First-principles data

When chromium triiodide (space group #148) (temp. 600 K) is calculated with r²SCAN+U+rVV10, the third-order anharmonic force in classically sampled thermal configurations as a percent of the harmonic force is 25, the percentage contribution of four-phonon processes to the scattering of heat-carrying phonons is 14 and the off-diagonal contribution to lattice thermal conductivity in percent is 7.

When Ca4O6Rh (space group #167) is calculated with r²SCAN, the average QTAIM charge of Ca is 1.56 e, the average QTAIM charge of Rh is 1.47 e and the average QTAIM charge of O is -1.28 e.

We ran r²SCAN on AlMn8V3 (space group #156) and found that its average atomic basin volume of vanadium from Bader analysis is 12.0 Å3, its average atomic basin volume of manganese from Bader analysis is 13.9 Å3 and its average atomic basin volume of aluminum from Bader analysis is 11.2 Å3.

When CrFePt2 (space group #119) is calculated with r²SCAN, the absorptive part of the interband relative permittivity at 3 eV is 20 and the absorptive part of the interband relative permittivity at 5 eV is 7.2.

When Bi3SbTe6 (space group #160) is calculated with r²SCAN+D4, the crystal density is 7.22 g/cm^3 and the energy relative to competing phases is 0 meV/atom.

We ran r²SCAN on NRbS3 (space group #160) and found that its lowest zone-center optical phonon frequency (negative if imaginary) is 50.36 cm⁻¹.

When C6H17AsN2O5 (space group #2) is calculated with r²SCAN+rVV10 shifted to the HSE06 gap, the refractive index at 589 nm for light polarized at 40° to b is 1.60, the n (λ = 589 nm, E at 20° to a) is 1.60 and the 589 nm refractive index for polarization 20° off the c-axis is 1.64.

We ran r²SCAN+rVV10 on 237Np Mössbauer spectroscopy of CsNpTe2 (space group #194) and found that its Np Mössbauer isomer shift with respect to NpAl2 is 25 mm/s.

When Au4Sn2Sr3 (space group #12) is calculated with r²SCAN, the 46 component of the elastic stiffness tensor in Voigt notation is -7.2 GPa.

We ran r²SCAN+rVV10 on Rb3Sc3Se8Sn (space group #166) and found that its Se 4p orbital occupancy per atom is 4.8 and its occupied Se 4p band centre relative to the VBM is -1.89 eV.

We ran r²SCAN with HSE06 band edges on Zn vacancy in Y2ZnO4 (space group C2/m) (in the growth that favours it most) and found that its ΔHf (EF = E_VBM + Eg/2) is 0.94 eV.

We ran r²SCAN+rVV10 on a film of cubic CuI(100) on cubic InAs(100), fit 3 and found that its minimum atom–atom separation across the interface is 2.31 Å.